- orthorhombic ordered ZnSn0.5Ge0.5N2 (space group #31): r²SCAN, with faces that PET-OMat relaxed and DFT didn't formation energy of a 5 nm nanoparticle (slabs relaxed with an MLIP only) -0.064 eV atom⁻¹